Calculations on an interstitial H atom (Hᵢ) in ordered AlSb₀.₅As₀.₅ (P-4m2, No. 115) (defect formation energy minimized over growth conditions) with r2SCAN+rVV10 with HSE06 band edges yield a formation energy with the Fermi level at midgap of 1.77 eV.